Computed values

Zn3GaRhO6 (zinc gallium rhodium oxide) (No. 160)
functional: r2SCAN meta-GGA
isochoric specific heat at 298 K: 0.450 J/(g K)

Cu2CdSiTeSe3 (Cm), electrons
functional: r²SCAN+SOC
remark: The undoped crystal's own electrons and holes change the coefficient by 10 μV/K or more up to 10¹⁸ per cm³ at 900 K, and the second set's often at heavier doping and lower temperature too. Those values hang on the gap, and on giving electrons and holes the same relaxation time. r2SCAN usually makes a gap too narrow. HSE06 gives these bands a gap of 1.28 eV
Seebeck coefficient at 600 K (doping 1e+18 per cm³): -315 μV/K
Seebeck coefficient at 600 K (doping 1e+19 per cm³): -149 μV/K
Seebeck coefficient at 600 K (doping 1e+20 per cm³): -81 μV/K

Zr6C2N (P-31m)
functional: r2SCAN meta-GGA
formation energy: -0.9 eV per atom

Ni3GaAs3 (nickel gallium arsenide) (No. 31)
functional: r²SCAN+rVV10
density: 7.52 g/cm³
energy above competing phases: 81 meV/atom
cohesive energy: 4.12 eV/atom
states at Fermi level: 0.29 per eV per atom

CaAgTeF (No. 129)
functional: r2SCAN meta-GGA
formation energy: -2.1 eV per atom

87R-SiC (No. 160), -1.2% biaxial strain in the (11-20) plane
functional: HSE06 hybrid DFT
calculated smallest direct gap: 4.090 eV
energy relative to the unstrained cell: 5.445 meV/atom
mean in-plane stress, positive in tension: -7.167 GPa
experiment: unstrained SiC (cubic, F-43m): smallest direct gap = 6.0 eV (300 K)

MgZr3N (Pm-3m)
functional: MACE-MPA-0 (machine-learned potential)
formation energy: -0.7 eV per atom

Co3V2O8 (Cmc21), (110) surface, ending in O over half a plane of O and CoVO, from the bulk band edges
functional: HSE06 hybrid DFT
surface ionization energy: 8.0 eV

Ca-La-Au compound CaLa2Au8 (No. 12)
functional: r2SCAN meta-GGA
field gradient Vzz (Ca): 1.97 ×10²¹ V/m²
field gradient's asymmetry (Ca): 0.74
quadrupole coupling size (Ca): 1.94 MHz
highest NQR line (Ca): 0.393 MHz
field gradient Vzz (La): 7.56 ×10²¹ V/m²
field gradient's asymmetry (La): 0.33

Ca2MgAsP (No. 36), mobile holes (h⁺)
functional: HSE06+SOC
highest power factor over relaxation time (with a coefficient of at least 100 microvolt per K, 300 K): 7.4 ×10¹⁰ W/(m K² s)

CaCl2-type CaBr2 (Pnnm)
functional: B3LYP
formation energy: -2.3 eV per atom
experiment: formation enthalpy = -683.3 kJ/mol (298 K)

InSe (R3m)
functional: HSE06+D3
net magnetic moment: 0.0 μB per atom

Ba2NiAs2 (barium nickel arsenide) (No. 63), (110) slab, no spin
functional: r2SCAN meta-GGA
work function: 1.7 eV

AgCu2F5 (silver copper fluoride) (No. 63)
functional: HSE06 hybrid DFT
sizes of the largest moments within atomic spheres (Cu): 0.81 μB

TiNbW2Al12 (Pmmm)
functional: SCAN
remark: doubtful: it includes the strain energy of another functional's geometry
formation energy: -0.3 eV per atom

Cs2BaSn2Se4 (cesium barium tin selenide) (No. 12)
functional: r²SCAN+rVV10
hole mass (along b): 0.26 m_e
hole mass (at 9° from a): 1.6 m_e
hole mass (at 9° from the normal to the ab plane): 8.2 m_e